DFT results

| Compound | Space group | Functional | Remark | HSE06-calculated hydrogen adsorption energy ΔE_H [eV] |
|---|---|---|---|---|
| Ca₄Sb₂Te (100) | #122 | the study of adsorption in HSE06 (starting from r2SCAN's structures) | at this coverage | 0.91 |
| Ba₂Nb₅O₉ (001) | #123 | the study of adsorption in HSE06 (starting from r2SCAN's structures) | - | 0.008 |